monoclinic Al2Ga2GeO8 (C2/m) | r2SCAN meta-GGA | static dielectric constant: 9.3
triclinic Fe3Cr2Sn(PO4)6 (P1) | r²SCAN+U | Fermi-level density of states g(EF) in the presence of SOC: 0.22 per eV per atom
a-O71.43Nb28.57, substitutional N on the O site, avg. over sites | HSE06 hybrid DFT (remark: this method failed its lab check; a learned potential made the glass) | defect U_eff, charge state 0: -1.28 eV
Na2Ir(OH)6 (P-1) | r²SCAN+rVV10 | magnetic moment per atom: 0.00 μ_B/atom
orthorhombic ScSbTe3 (Pnma), Sc self-interstitial, in the growth environment that most promotes this defect | r²SCAN+rVV10 with HSE06 band edges | E_form (EF at midgap): 2.32 eV
Rb6AlP3 (P21/m) | r²SCAN+rVV10 | conduction-band effective mass 11° off the bc-plane normal: 0.24 m₀ | electron effective mass at 11° from the c axis: 0.28 m₀ | electron effective mass me* along the b direction: 0.40 m₀
K3Ta2MoO9 (C2/m) | r²SCAN+U shifted to the HSE06 gap | zero-frequency electronic refractive index: 2.32 | ε∞: 5.36 | optical constant n at 589 nm: 2.51 | static electronic birefringence: 0.033 | optical anisotropy Δn (589 nm): 0.103 | direct optical absorption onset E_onset at 1 μm⁻¹: 2.69 eV
trigonal LaInGe (P3m1) | r2SCAN meta-GGA | average Bader volume of La: 24.9 Å^3 | average Bader volume of In: 28.3 Å^3 | average Bader volume of Ge: 28.6 Å^3
hexagonal Rb2AgCuTe2 (P-6m2) | r²SCAN50 | computed minimum direct band gap: 3.668 eV
tetragonal strontium magnesium tungstate, substitutional Li on the Mg site, in the growth environment that most promotes this defect | r²SCAN with HSE06 band edges | E_form (EF at midgap): -0.17 eV
hexagonal WMoO4 (P-6m2), neutral vacant W site, biaxially strained by +2% in the (0001) plane, cell of 24 atoms | rev-vdW-DF2 | average outward displacement of the defect's nearest neighbors: 0.102 angstrom | maximum host-atom displacement Δr_max: 0.146 angstrom
orthorhombic Ca2Al3Ge (Pmm2) | r2SCAN meta-GGA | shear modulus G: 34.8 GPa | Young's modulus (Y): 84.2 GPa | Poisson's coefficient ν: 0.21 | mass density: 2.69 g/cm^3 | incompressibility K: 41.7 GPa | AU: 1.0
orthorhombic Ti4ZnN2 (Cmcm) | r2SCAN meta-GGA | electric field gradient Vzz at Zn: 2.78 ×10²¹ V/m² | electric field gradient asymmetry η at the zinc nucleus: 0.44 | magnitude of e²qQ/h at the Zn site: 8.19 MHz | frequency of the uppermost Zn NQR line: 2.37 MHz | electric field gradient Vzz at N: -0.49 ×10²¹ V/m² | electric field gradient asymmetry η at the nitrogen nucleus: 0.52
tetragonal strontium copper oxychloride (I4/mmm) | B3LYP (remark: in its own antiferromagnetic order) | magnetic moment per atom: 0.00 μ_B/atom
Ba4Sr4Cu7CoO24 (Cm) | r2SCAN meta-GGA | average Bader volume of Ba: 19.6 Å^3 | average Bader volume of Sr: 15.2 Å^3 | average Bader volume of Cu: 7.3 Å^3 | average Bader volume of Co: 6.6 Å^3 | average Bader volume of O: 11.5 Å^3
cubic GaAs(100) on top of cubic SrO(100) | r²SCAN+rVV10 | work of separation: 0.866 J m⁻² | shortest interfacial contact distance: 1.93 angstrom | interface dipole barrier: 3.11 eV